First-principles data

Formula & Symmetry & Functional & N$_v$ at 300 K [cm⁻³] & Valence-band separation E$_{v1}$ − E$_{v2}$ within the VBM spin channel [eV] & Absolute energy difference between the majority- and minority-spin VBMs [eV] \\
\hline
triclinic VO(SO$_4$)·6H$_2$O & P$\bar{1}$ & r²SCAN+U+rVV10 & 7.1e+20 & 0.01 & 1.28 \\
cubic Tl$_4$HgPu$_3$O$_{12}$ & Im$\bar{3}$m & r2SCAN & 4.1e+19 & 0.21 & 0.79 \\
trigonal KBiVCl$_6$ & P$\bar{3}$1c & r²SCAN+U+rVV10 & 3.7e+20 & 0.00 & 1.96 \\
monoclinic CsBiCrCl$_6$ & C2 & r²SCAN+U+rVV10 & 7.9e+20 & 0.83 & 1.88 \\